compound & space group & case & method & remark & result \\
\hline
Li2C2O4 & P21/c & electrons & HSE06 with spin–orbit coupling & - & peak thermoelectric power factor per relaxation time at 300 K 13 ×10¹⁰ W/(m K² s); peak thermoelectric power factor per relaxation time at 600 K 22 ×10¹⁰ W/(m K² s); peak thermoelectric power factor per relaxation time at 900 K 29 ×10¹⁰ W/(m K² s) \\
Fe3AlSi2 & P6/mmm & (11-20) surface & r2SCAN & - & γ$_{surf}$ 2.2 J/m2 \\
F-43m ZnS(110) on R3c BiFeO3(11-20) & - & - & r2SCAN+rVV10 & - & interfacial work of separation 1.06 J/m2; shortest nearest-neighbour distance across the interface 1.95 Å; interface dipole 1.29 eV \\
Ge(SeO3)2 & Pa-3 & Al on Ge's site & HSE06 & further charges may be stable & (+/-) level relative to the valence band maximum 0.75 eV; (+/-) level's depth below the conduction band minimum 4.34 eV \\